DFT results

Task: estimate the r2SCAN result for Bi2O3 (Pbcn).
Answer: static dielectric constant 37.8
Measurements on Bi2O3 (P21/c) find a static permittivity of 18.2 (298 K, at 2 MHz).